Calculated properties

Calculations on Heusler GeLiPd2 (Fm-3m) with LDA yield a unit cell volume (16 atoms) of 208.0 Å³.

With r²SCAN, we obtain for Al4CuMnSe8 (R3m) a unit cell volume (hexagonal axes) of 882.8 Å³, a number of atoms in the cell of 42 and a volume per atom of 21.02 Å³.

Calculations on AlPbRe (I4mm) with WC yield a unit cell volume (Z = 2) of 105.6 Å³.

Calculations on CsRb5Au2Br4 (C2/m) with GGA-PBEsol yield a cell volume of 990.5 Å³ and a number of formula units Z of 2.

Calculations on CSc3Si (P4/mbm) with GGA-PBE yield a unit-cell volume (Z = 2) of 173.2 Å³.

Calculations on CSi7 (P-43m) with r²SCAN yield a unit-cell volume of 138.4 Å³ and a number of formula units Z of 1.

With r2SCAN+rVV10, we obtain for F8H2TlU (P-1) a conventional cell volume (Z = 1) of 177.7 Å³.

Calculations on AlAsNiO5 (P-1) with r2SCAN+U yield a volume of the conventional unit cell of 331.8 Å³ and a number of atoms in the cell of 32.

Calculations on Mo2Ru (Fm-3m) with SevenNet-l3i5 (machine-learned potential) yield a cell volume V (12 atoms) of 221.2 Å³.

With HSE, we obtain for N3Sr3Ta (Cmcm) a volume of the unit cell (28 atoms) of 562.6 Å³.

With HSE, we obtain for InPbSb2 (R-3m) a conventional cell volume (hexagonal axes, Z = 3) of 354.1 Å³.

Calculations on tricopper silicide (Cmmm) with MACE-MPA-0 (machine-learned potential) (remark: doubtful: it relaxed to a cell whose proportions differ from the given one's by over 8%) yield a conventional cell volume of 97.05 Å³ and a number of atoms in the cell of 8.

With GGA-PBEsol, we obtain for AgCu2Sb4 (R-3m) a unit cell volume (hexagonal axes, Z = 3) of 457.3 Å³.

With r²SCAN, we obtain for AlPd5Ti4 (Pmmm) a unit cell volume (Z = 1) of 152.5 Å³ and a volume per atom of 15.25 Å³.

With r²SCAN, we obtain for Ca4SnO5 (P21/m) a unit-cell volume of 1206 Å³ and a number of atoms in the cell of 80.

With r²SCAN, we obtain for SnZr3 (Pm-3m) a unit cell volume (Z = 1) of 89.20 Å³.

With r²SCAN, we obtain for LiNa5 (P-6m2) a unit cell volume (Z = 1) of 209.6 Å³.

Calculations on AuCuV3 (I4mm) with MS-B86bl yield a cell volume V (10 atoms) of 136.5 Å³ and a volume per atom of 13.65 Å³.

Calculations on GaGeNa3O5 (P212121) with r2SCANh yield a cell volume (40 atoms) of 537.2 Å³ and a volume per atom of 13.43 Å³.

With r²SCAN, we obtain for Ag9K3S12Sb4 (I-4) a unit cell volume of 1383 Å³, a number of formula units Z of 2 and a volume per atom of 24.70 Å³.

Calculations on CoSbTa5V (Pmm2) with r²SCAN yield a volume of the unit cell of 135.2 Å³ and a number of atoms in the cell of 8.

With r2SCAN+D3(BJ)-ATM, we obtain for monoclinic copper germanium sulfide a unit-cell volume of 433.1 Å³ and a number of atoms in the cell of 24.

With MACE-MPA-0+D3(BJ) (machine-learned potential), we obtain for high quartz (silicon dioxide) a conventional cell volume of 124.3 Å³, a number of atoms in the cell of 9 and a volume per atom of 13.81 Å³.

With r²SCAN, we obtain for BiInSbO6 (P42nm) a conventional cell volume of 238.5 Å³ and a number of atoms in the cell of 18.